r2SCAN with HSE06 band edges run on LiAuF₄ (C2/c, no. 15), F vacancy, site 8f at 0.13 0.34 0.18 finished: E_ZPL (electron capture, initial charge +1) = 2.49 eV, classical barrier for nonradiative electron capture in the +1 charge state = 0.21 eV